Simulation summary

[DFT-r2SCAN] Zr3InN (C2/m): energy above hull (E_hull) = 75 meV per atom, E_coh = 5.84 eV per atom, density of states at the Fermi level = 0.37 per eV per atom, unrenormalised electronic heat capacity coefficient = 4.35 mJ/(mol K²), crystal density = 7.07 g/cm³
[DFT-r2SCAN] CuAg4 (I4/mmm): energy above hull (E_hull) = 52 meV per atom, E_coh = 3.02 eV per atom, density of states at the Fermi level = 0.26 per eV per atom, unrenormalised electronic heat capacity coefficient = 3.10 mJ/(mol K²), crystal density = 10.19 g/cm³
[DFT-r2SCAN] La3Bi3O11 (Pn-3): energy above hull (E_hull) = 92 meV per atom, E_coh = 5.13 eV per atom, density of states at the Fermi level = 0.23 per eV per atom, unrenormalised electronic heat capacity coefficient = 9.4 mJ/(mol K²), crystal density = 7.96 g/cm³, energy of formation including the spin-orbit interaction = -2.115 eV per atom
[DFT-r2SCAN] CrRh6Ir2 (C2/m): energy above hull (E_hull) = 30 meV per atom, E_coh = 5.66 eV per atom, density of states at the Fermi level = 1.08 per eV per atom, unrenormalised electronic heat capacity coefficient = 22.86 mJ/(mol K²), crystal density = 14.16 g/cm³, energy of formation including the spin-orbit interaction = -0.071 eV per atom
[DFT-r2SCAN] CaLa2Y4 (R-3m): energy above hull (E_hull) = 43 meV per atom, E_coh = 3.73 eV per atom, density of states at the Fermi level = 0.85 per eV per atom, unrenormalised electronic heat capacity coefficient = 13.93 mJ/(mol K²), crystal density = 4.44 g/cm³
[DFT-r2SCAN] La5Pt2Ge5 (C2/m): energy above hull (E_hull) = 83 meV per atom, E_coh = 5.20 eV per atom, density of states at the Fermi level = 0.42 per eV per atom, unrenormalised electronic heat capacity coefficient = 11.9 mJ/(mol K²), crystal density = 7.88 g/cm³, energy of formation including the spin-orbit interaction = -0.994 eV per atom
[DFT-r2SCAN] SrPd9As2 (I41/amd): energy above hull (E_hull) = 53 meV per atom, E_coh = 4.10 eV per atom, density of states at the Fermi level = 0.45 per eV per atom, unrenormalised electronic heat capacity coefficient = 12.6 mJ/(mol K²), crystal density = 9.80 g/cm³
[DFT-r2SCAN] Ni4Cu5 (I4/mmm): energy above hull (E_hull) = 55 meV per atom, E_coh = 4.18 eV per atom, density of states at the Fermi level = 0.84 per eV per atom, unrenormalised electronic heat capacity coefficient = 17.82 mJ/(mol K²), crystal density = 9.31 g/cm³
[DFT-r2SCAN] CrFe3 (Pm-3n): energy above hull (E_hull) = 100 meV per atom, E_coh = 4.27 eV per atom, density of states at the Fermi level = 0.52 per eV per atom, unrenormalised electronic heat capacity coefficient = 4.92 mJ/(mol K²), crystal density = 7.49 g/cm³
[DFT-r2SCAN] WRh (Pmma): energy above hull (E_hull) = 55 meV per atom, E_coh = 6.85 eV per atom, density of states at the Fermi level = 0.69 per eV per atom, unrenormalised electronic heat capacity coefficient = 3.24 mJ/(mol K²), crystal density = 16.29 g/cm³, energy of formation including the spin-orbit interaction = -0.129 eV per atom
[DFT-r2SCAN] La3Ga2 (P4/mbm): energy above hull (E_hull) = 25 meV per atom, E_coh = 4.05 eV per atom, density of states at the Fermi level = 0.93 per eV per atom, unrenormalised electronic heat capacity coefficient = 11.00 mJ/(mol K²), crystal density = 6.18 g/cm³
[DFT-r2SCAN] MgAg2Au (I-4m2): energy above hull (E_hull) = 41 meV per atom, E_coh = 2.98 eV per atom, density of states at the Fermi level = 0.27 per eV per atom, unrenormalised electronic heat capacity coefficient = 2.52 mJ/(mol K²), crystal density = 10.45 g/cm³, energy of formation including the spin-orbit interaction = -0.267 eV per atom
[DFT-r2SCAN] Y2PdGa6 (Fm-3m): energy above hull (E_hull) = 23 meV per atom, E_coh = 3.93 eV per atom, density of states at the Fermi level = 0.24 per eV per atom, unrenormalised electronic heat capacity coefficient = 5.04 mJ/(mol K²), crystal density = 6.96 g/cm³
[DFT-r2SCAN] Sc4Rh3Pd (R-3m): energy above hull (E_hull) = 16 meV per atom, E_coh = 5.58 eV per atom, density of states at the Fermi level = 0.56 per eV per atom, unrenormalised electronic heat capacity coefficient = 10.56 mJ/(mol K²), crystal density = 7.32 g/cm³
[DFT-r2SCAN] VCu6Zn5 (Cmmm): energy above hull (E_hull) = 50 meV per atom, E_coh = 2.99 eV per atom, density of states at the Fermi level = 0.28 per eV per atom, unrenormalised electronic heat capacity coefficient = 7.9 mJ/(mol K²), crystal density = 8.32 g/cm³
[DFT-r2SCAN] Ba3RhGa3 (C2/m): energy above hull (E_hull) = 85 meV per atom, E_coh = 3.34 eV per atom, density of states at the Fermi level = 0.64 per eV per atom, unrenormalised electronic heat capacity coefficient = 10.50 mJ/(mol K²), crystal density = 5.60 g/cm³